TlF, slab model of the (010) surface, about 9 Å thick / rMGGAC / E_vac − E_CBM: 2.53 eV